Computed values

Task: estimate the r2SCAN+U+rVV10 result for CsMn2PuBr8 (R-3).
Answer: cell volume (hexagonal axes) 1213 Å³ and number of formula units Z 3

Q: What does SevenNet-l3i5+D3(BJ) (machine-learned potential) give for BaSnF6 (Cmme)?
A: The cell volume is 483.7 Å³ and the number of formula units Z is 4.